Calculated properties

The random-alloy phase of Pd4S0.5Se0.5 (space group #114) was studied in r2SCAN, where its ΔE_mix equals 2.7 meV atom⁻¹, its regular-solution coefficient of the mixing energy equals 0.055 eV per shared site, its density equals 10.41 g/cm3 and its relative excess volume V^E/V_Vegard equals 0.0 %. The random-alloy phase of Mn0.5Fe0.5Si (space group #198) was studied in r2SCAN, where its ΔE_mix equals 1.1 meV atom⁻¹, its regular-solution coefficient of the mixing energy equals 0.008 eV per shared site, its net spin magnetic moment per atom equals 0.77 μ_B/atom, its density equals 6.10 g/cm3 and its relative excess volume V^E/V_Vegard equals -0.3 %. Within r2SCAN+U, the random-alloy phase of Mg0.75Ni0.25Ta2O6 (space group #136) is found to have a ΔE_mix of 0.0 meV atom⁻¹, a regular-solution coefficient of the mixing energy of -0.001 eV per shared site, a density of 7.96 g/cm3 and a relative excess volume V^E/V_Vegard of 0.0 %. Within r2SCAN, the random-alloy phase of Ni0.25Ru0.75Si (space group #198) is found to have a ΔE_mix of -16.8 meV atom⁻¹, a regular-solution coefficient of the mixing energy of -0.179 eV per shared site, a density of 7.85 g/cm3 and a relative excess volume V^E/V_Vegard of 0.1 %.